crystal	space group	method	remark	result
Ti₆IrBi	Pm3̄	PBEsol	without LO-TO splitting	top zone-centre optical mode 309 cm⁻¹
BaAu₂Ga₆	P4/mmm	r2SCAN	-	elastic shear modulus 25.9 GPa; Young's modulus 68.8 GPa; Poisson's ratio 0.33; theoretical density 8.43 g/cm^3; K 66.0 GPa; universal anisotropic index 1.3